{"formula": "bustamite-type CaFeSi₂O₆", "lab value": "CaFeSi2O6 (hedenbergite, C2/c): density 3.632 g/cm³ (X-ray density)", "xc": "r2SCAN+U", "ΔE_hull [meV atom⁻¹]": 8, "mass per unit volume [g/cm^3]": 3.41}
{"formula": "Ba1 Mg2 Sb2", "sg": "P3̄m1", "case": "Al dopant on a Mg site (Al_Mg), in the growth that favours it most", "xc": "r2SCAN+rVV10 with HSE06 band edges", "E_f(q = +1, EF = E_VBM) [eV]": -0.51, "E_f(q = 0, EF = E_VBM) [eV]": 0.83}
{"formula": "Ga3 Ru4 Zr1", "sg": "R3̄m", "xc": "r²SCAN", "nearest-neighbour Ru–Ga distance [angstrom]": 2.55, "nearest-neighbour Zr–Ru distance [angstrom]": 2.69}
{"formula": "F1 Nb1 O2", "sg": "Cc", "xc": "r²SCAN", "enthalpy of formation [eV per atom]": -3.06}
{"formula": "Cs2 Cu3 F12 Sc1", "sg": "C2/m", "xc": "r²SCAN", "theoretical energy gap Eg in the insulating spin channel [eV]": 1.29}
{"formula": "Nb6 Pd1 V1", "sg": "I4/mmm", "case": "(100) facet, 11.4 Å film", "xc": "SG4", "remark": "doubtful: it includes the strain energy of another functional's geometry", "surface energy γ [J m⁻²]": 2.44}
{"formula": "Ni3 Te4 V1", "sg": "P4̄3m", "xc": "r²SCAN", "Ni 3d projected DOS at the Fermi level (states/eV per Ni atom)": 0.68, "V 3d projected DOS at the Fermi level (states/eV per V atom)": 0.36, "Te 5s projected DOS at the Fermi level (states/eV per Te atom)": 0.006, "Te 5p projected DOS at the Fermi level (states/eV per Te atom)": 0.35}
{"formula": "SrMgZnSi2", "sg": "I-4m2", "xc": "r²SCAN", "bulk modulus B [GPa]": 62}
{"formula": "CoPd4Ni8", "sg": "C2/m", "xc": "EAM (force field)", "G_Hill [GPa]": 52.47, "VRH Young's modulus [GPa]": 141.2, "Poisson's ratio (Voigt–Reuss–Hill average)": 0.345, "speed of sound (longitudinal, polycrystalline) [km s⁻¹]": 4.737, "transverse wave speed cT in a polycrystalline solid [km s⁻¹]": 2.303, "Debye temperature derived from elastic moduli [K]": 333.6}
{"formula": "Cu1 In2 Mn2 Pd3", "sg": "R3m", "xc": "r²SCAN", "bulk modulus B [GPa]": 129}
{"formula": "Cl12 Na5 V3", "sg": "P6̄2m", "xc": "r2SCAN+U", "main component Vzz of the EFG tensor at V [×10²¹ V/m²]": -2.60, "ηQ(V)": 0.85, "magnitude of e²qQ/h at the V site [MHz]": 3.27, "highest pure quadrupole resonance frequency of vanadium [MHz]": 0.648}
{"formula": "Ag3 Sc1 Zn8", "sg": "P3m1", "xc": "r²SCAN", "remark": "metallic, and in good metals electrons carry most of the heat", "bulk-to-shear modulus ratio": 2.75, "longitudinal wave velocity [km s⁻¹]": 4.24, "transverse acoustic velocity [km s⁻¹]": 2.10, "average sound velocity [km s⁻¹]": 2.36, "Debye temperature [K]": 282, "minimum lattice thermal conductivity κ_min [W m⁻¹ K⁻¹]": 0.76}
{"formula": "S2 Sb1", "sg": "C2/m", "case": "2D form, 4 layers", "xc": "HSE06+D3", "cleavage energy Ecl [J m⁻²]": 0.40}
{"formula": "C3 N1 Zr4", "sg": "Pm3̄m", "xc": "r²SCAN", "elastic shear modulus [GPa]": 184, "Young modulus [GPa]": 440, "Poisson ratio": 0.20, "mass per unit volume [g/cm^3]": 6.72, "bulk modulus B [GPa]": 241, "universal elastic anisotropy (AU)": 0.01}
{"formula": "Cu3 Ir1 Ti4", "sg": "P4mm", "xc": "HSE", "mean atomic volume [Å³ per atom]": 14.5}
{"formula": "Ce2 Li1 O6 Rb3", "sg": "C2/m", "xc": "r2SCAN shifted to the HSE06 gap", "index of refraction at 589 nm for light polarized perpendicular to the ab-plane": 1.85, "refractive index nb at 589 nm": 1.95, "refractive index na at 589 nm": 1.96}
{"formula": "Al1 Mg1 Na1 O12 S3", "sg": "R3c", "xc": "r²SCAN", "valence-band separation Ev1 − Ev2 [eV]": 0.03}
{"formula": "RhIrAl2", "sg": "Fm-3m", "xc": "PBEsol with spin–orbit coupling", "energy of the highest-frequency phonon mode [meV]": 51}
{"formula": "PbBiOsO6", "sg": "P-31c", "xc": "r²SCAN", "size of the spin moment per osmium atom with spin-orbit interaction included [μB]": 0.46, "net spin magnetisation including spin-orbit coupling [μB per formula unit]": 0.90}
{"formula": "InB5O8(OH)2", "sg": "C2", "case": "at 600 K", "xc": "r²SCAN", "phonon frequency at which cumulative κ_lat reaches 50% of the total [cm⁻¹]": 99, "phonon frequency at which cumulative κ_lat reaches 90% of the total [cm⁻¹]": 359}
{"formula": "Ni on AlN (0001̄)", "xc": "r²SCAN", "interface energy E_int [J m⁻²]": 2.65}
{"formula": "Fe9 Ga7 O24", "sg": "P1", "xc": "r2SCAN+U", "enthalpy of formation [eV per atom]": -1.89}
{"formula": "Au2 Pd3 Sr1", "sg": "P6/mmm", "xc": "r²SCAN", "unit-cell edge length a [angstrom]": 5.522, "c-axis lattice parameter [angstrom]": 4.480, "mass per unit volume [g/cm^3]": 11.24, "average distance from each atom to its closest neighbor [angstrom]": 2.822}
{"formula": "MgZn7O8", "sg": "Cm", "xc": "r²SCAN", "Frohlich parameter (hole)": 2.3, "electron Fröhlich coupling constant": 0.83}